{"compound": "Ca4NpN4", "space_group": "C2/m", "method": "r2SCAN", "magnetic moment [μB per formula unit]": 0.00}
{"compound": "Cs2YCu3F12", "space_group": "C2/m", "method": "r2SCAN", "magnetic moment [μB per formula unit]": 2.00}